Simulation summary

monoclinic Cu1 Fe1 La2 O6 [P2₁/c] by r²SCAN+U => magnetic moment 3.0 μB/formula unit
TlAgMgCl6 [P312] by optB86b-vdW => magnetic moment 0.00 μB per formula unit
hexagonal Ga1 Mn6 Sn5 Zr1 [P6̄m2] by r2SCAN => magnetic moment per formula unit 0.00 μB
Ti4As3 [I-43d] by optB86b-vdW => magnetic moment per formula unit 0.00 μB
cubic calcium telluride [F4̄3m] by r²SCAN+rVV10 => magnetic moment 0.00 μB per formula unit
tetragonal Cd1 Cu2 O4 Sn1 [P4mm] by r2SCAN (remark: doubtful) => net moment 0.46 μB/formula unit
orthorhombic As1 La3 N1 [Pnma] by r2SCAN (remark: the magnetic order is undecided) => total spin moment 1.04 μB per formula unit
Mg2Ga2AlVS6Se2 [Cm] by AM05 (remark: another spin order may be lower) => total magnetic moment per formula unit 2.00 Bohr magnetons